DFT results

Task: estimate the r2SCAN+U result for Li2CoMnCl6 [R3].
Answer: hole eff. mass (ab plane) 11 mₑ and mh* (∥ c) 6.7 mₑ

Q: What does r2SCAN meta-GGA give for Ca8Pt2Sn [C2/m]?
A: The imaginary part of the dielectric constant due to interband transitions at 3 eV is 5.9 and the imaginary part of the dielectric constant due to interband transitions at 5 eV is 4.7.

Q: What does r2SCAN+U give for LiTlNpI6 [P-31c]?
A: The Np-projected spin moment magnitude from a calculation with spin-orbit coupling is 3.03 μ_B and the spin contribution to the total magnetic moment with SOC is 2.91 μB per formula unit.

Task: estimate the r2SCAN+rVV10 with HSE06 band edges result for Al replacing Mg in Na₁₄Mg₂Te₉ [P3̄] (in the growth that favours it most) (remark: further charges may be stable).
Answer: defect formation energy at the valence band maximum (q = +1) -1.35 eV and defect formation energy at the valence band maximum (q = -1) 4.49 eV

Q: What does r2SCAN+rVV10 give for AgHg₂InSe₄ [Cm]?
A: The DOS(EF) is 0.007 per eV per atom.

Task: estimate the HSE06 hybrid DFT result for interstitial F in BaGeF₆ [R3̄m].
Answer: (+/0) charge transition level above the VBM 1.00 eV, (+/0) charge transition level below the CBM 7.57 eV, (0/-) charge transition level above the VBM 3.27 eV and (0/-) charge transition level below the CBM 5.30 eV

Task: estimate the r2SCAN meta-GGA result for Ta₄GaC₃ [P6₃/mmc].
Answer: R(450 nm) 55 %, R(550 nm) 59 %, R(633 nm) 56 % and R(650 nm) 56 %

Q: What does DFT (PBEsol) give for ZnY2Cu2 [P4/mbm]?
A: The minimum optical phonon frequency ω_min at the Γ point (imaginary modes negative) is 48.06 1/cm.

Task: estimate the r2SCAN meta-GGA result for CaIrPt [Imma].
Answer: Re εr at 633 nm wavelength -13 and imaginary part of the dielectric constant at a wavelength of 633 nm 25

Q: What does HSE06 hybrid DFT give for MgHgZn₂Se₄ [R3m] (on the lattice of MgHgZn2S4)?
A: The theoretical lowest direct bandgap is 1.685 eV.

Task: estimate the r2SCAN + spin-orbit coupling result for electrons in chalcopyrite GaAlAs2 [I-42d].
Answer: Seebeck coefficient at 600 K and a carrier concentration of 1e+18 cm⁻³ -627 μV/K, Seebeck coefficient at 600 K and a carrier concentration of 1e+19 cm⁻³ -430 μV/K, Seebeck coefficient at 600 K and a carrier concentration of 1e+20 cm⁻³ -242 μV/K and Seebeck coefficient at 600 K and a carrier concentration of 1e+21 cm⁻³ -98 μV/K

Task: estimate the r2SCAN+rVV10 with HSE06 band edges result for Co(0001) on β-gallia-structured Ga₂O₃(010).
Answer: n-type barrier height 1.11 eV

Task: estimate the HSE06 hybrid DFT result for RbZnAuTe₂ [Pbcm].
Answer: theoretical bandgap energy 2.3 eV

Q: What does r2SCAN meta-GGA give for PtSbAs [Pnma]?
A: The E_form is -0.4 eV/atom.

Q: What does r2SCAN+rVV10 give for CeOI₂ [R3m]?
A: The theoretical smallest direct band-gap energy Eg,dir is 0.34 eV and the theoretical band gap with SOC is 0.00 eV.

Task: estimate the HSE06 hybrid DFT result for Ti replacing Al in amorphous AlN (mean over sites) (remark: this method missed its lab check in oxides; a learned potential made the glass).
Answer: vertical trap level above the valence band edge for q = +1 → 0 3.46 eV, vertical charge transition level below the CBM, charge +1 to 0 0.08 eV, vertical trap level above the valence band edge for q = 0 → +1 1.61 eV and vertical charge transition level below the CBM, charge 0 to +1 1.91 eV

Task: estimate the r2SCAN meta-GGA result for Y₂Pt₄CuSb₃ [P4̄m2].
Answer: plasma frequency ωp 3.84 eV, root-mean-square Fermi velocity 5.09 ×10⁵ m/s, ρ0λ product 18.1 ×10⁻¹⁶ Ω m², smallest principal plasma frequency 2.98 eV, maximum Drude plasma frequency 4.21 eV and ρ0λ along the best axis 15.0 ×10⁻¹⁶ Ω m²

Task: estimate the r2SCAN with HSE06 band edges result for Ti on Al's site in BaAl2(P2O7)2 [P-1].
Answer: (+/0) charge transition level above the VBM 3.95 eV, (+/0) charge transition level below the CBM 3.52 eV, (0/-) charge transition level above the VBM 6.38 eV, (0/-) charge transition level below the CBM 1.10 eV and (-/2-) charge transition level above the VBM 7.13 eV

Q: What does r2SCAN meta-GGA give for Zn₂Ga₉Al [P4/mmm]?
A: The DOS(EF) is 0.38 per eV per atom.

Q: What does r2SCAN meta-GGA give for SrCaLa₂Co [P4/mmm]?
A: The energy width ΔE of the hyperbolic window is 0.00 eV and the average interband dielectric loss factor ε″ over the 800–2500 nm band is 31.

Q: What does r2SCAN+D4 give for body-centered cubic Li?
A: The isotropic shear modulus is 4.55 GPa, the isotropic Young's modulus is 12.2 GPa, the isotropic Poisson ratio ν is 0.345, the single-crystal elastic constant C11 is 14.3 GPa, the single-crystal elastic constant C12 is 12.5 GPa and the single-crystal elastic constant C13 is 12.5 GPa.
Experimentally, it has a shear modulus of 4.22 GPa, a Young's modulus of 11.7 GPa (bcc), a Poisson's ratio of 0.359 (bcc), a C11 of 13.5 GPa (bcc, 298 K) and a C12 of 11.3 GPa (single crystal, 298 K).

Task: estimate the r2SCAN+U result for KNi₂(SeO₄)₂(OH)·H₂O [Cm].
Answer: E_form -1.2 eV/atom

Q: What does r2SCAN meta-GGA give for NiPdZn₆ [P4/mmm]?
A: The imaginary part of the dielectric constant due to interband transitions at 0.5 eV is 37, the imaginary part of the dielectric constant due to interband transitions at 0.75 eV is 18, the imaginary part of the dielectric constant due to interband transitions at 1 eV is 5.5, the imaginary part of the dielectric constant due to interband transitions at 1.25 eV is 3.1, the imaginary part of the dielectric constant due to interband transitions at 1.5 eV is 3.1 and the imaginary part of the dielectric constant due to interband transitions at 2 eV is 11.

Q: What does r2SCAN+rVV10 with HSE06 band edges give for a Se monovacancy in InAsSe₃ [Cmc2₁] (site 4a at 0 0.08 0.34, in the growth that favours it most) (remark: further charges may be stable)?
A: The formation energy with the Fermi level at midgap is 1.31 eV.

Task: estimate the r2SCAN meta-GGA result for Sc₃CoRu₂Sn₃ [P6̄2m].
Answer: volume per atom 18 Å³/atom

Task: estimate the rev-vdW-DF2 result for Sr₂Li₂HfSe₅ [C2/m].
Answer: volume per atom 25 Å³/atom

Task: estimate the DFT (PBEsol) result for the (100) surface of USbSe [P4/nmm] (4.1 Å film).
Answer: electronic density of states near the Fermi level (within about 0.2 eV) 2.220 states/eV per atom and spin polarization ratio near the Fermi energy 90.92 %

Q: What does MACE-MPA-0 (machine-learned potential) give for LiPr₂O₃H [Immm]?
A: The minimum optical phonon frequency ω_min at the Γ point (imaginary modes negative) is 95.00 1/cm.

Task: estimate the r2SCAN meta-GGA result for Co₅RhIr₆ [Immm].
Answer: E_form 0.1 eV/atom

Q: What does r2SCAN+rVV10 give for KAlBr6 [P1]?
A: The EFG Vzz (K) is 0.68 ×10²¹ V/m², the asymmetry parameter of the electric field gradient at K is 0.83, the magnitude of e²qQ/h at the K site is 0.991 MHz, the frequency of the uppermost K NQR line is 0.549 MHz, the EFG Vzz (Al) is 0.93 ×10²¹ V/m² and the asymmetry parameter of the electric field gradient at Al is 0.67.

Task: estimate the DFT (PBEsol) result for ZrW2C3 [Immm] (on the lattice of ZrTa2C3).
Answer: electronic density of states near the Fermi level (within about 0.2 eV) 0.471 states/eV per atom

Task: estimate the r2SCAN meta-GGA result for Mn₃Co₄ [I4/mmm].
Answer: electronic density of states near the Fermi level (within about 0.2 eV) 0.877 states/eV per atom, spin polarization ratio near the Fermi energy 29.04 % and highest spin magnetic moment among all atomic sites 3.110 μ_B